DFT results

When GeSiCSn (Pmm2) is calculated with DFT (PBE), the volume of the unit cell is 73.87 Å³ and the number of atoms in the cell is 4.

When ZrCuP$_{2}$ (P4/nmm) is calculated with r2SCAN meta-GGA, the unit-cell volume (Z = 2) is 120.5 Å³.

We ran MACE-MPA-0+D3(BJ) (machine-learned potential) on bismuth selenide chloride (Pnma) and found that its cell volume is 332.3 Å³, its number of atoms in the cell is 12 and its volume per atom is 27.69 Å³.

When Ti$_{2}$Br$_{4}$ICl (Pm) is calculated with rVV10, the volume of the unit cell is 231.9 Å³ and the number of atoms in the cell is 8.

When CoNi$_{2}$Si$_{6}$ (Immm) is calculated with SevenNet-0 (machine-learned potential), the unit cell volume is 237.6 Å³ and the number of formula units Z is 2.

When CaSn$_{2}$S$_{3}$ (P$\bar{3}$m1) is calculated with r²SCAN+SOC, the volume of the conventional unit cell is 146.6 Å³ and the number of atoms in the cell is 6.

We ran r²SCAN+rVV10 on Bi$_{3}$TeI (R3m) and found that its volume of the conventional unit cell (hexagonal axes, 15 atoms) is 561.8 Å³.

We ran r2SCAN meta-GGA on Co$_{2}$Sn$_{3}$Te$_{3}$ (R$\bar{3}$) and found that its volume of the unit cell (hexagonal axes, Z = 6) is 1152 Å³ and its volume per atom is 24.01 Å³.

When Pb$_{4}$SnSeTe$_{4}$ (Imm2) is calculated with DFT (PBE), the volume of the conventional unit cell is 675.5 Å³ and the number of formula units Z is 2.

When chalcopyrite-type zinc germanium diphosphide is calculated with r2SCAN meta-GGA, the volume of the conventional unit cell (16 atoms) is 318.4 Å³.

We ran MS-B86bl on MgZnHfO$_{4}$ (Cm) and found that its unit cell volume is 183.3 Å³ and its number of formula units Z is 2.

When Sr$_{2}$Ni$_{2}$O$_{5}$ (Pbam) is calculated with r2SCAN meta-GGA, the unit cell volume (18 atoms) is 218.3 Å³ and the volume per atom is 12.13 Å³.